Computed values

- Ge1 Pd1 Y1 in Imm2: PBEsol, quasi-harmonic to first order, at constant pressure, with the electrons' part, if any heat capacity at constant pressure at 300 K by PBEsol 74.1 J/(mol K)
- tetragonal lanthanum vanadate (LaVO4): PBEsol, quasi-harmonic to first order, at constant pressure heat capacity at constant pressure at 300 K by PBEsol 114.0 J/(mol K)
- B2 Be2 Nb1 in I4/mmm: PBEsol, quasi-harmonic to first order, at constant pressure heat capacity at constant pressure at 300 K by PBEsol 82.5 J/(mol K)
- B1 C1 Ti2 in P-3m1: PBEsol, quasi-harmonic to first order, at constant pressure heat capacity at constant pressure at 300 K by PBEsol 68.8 J/(mol K)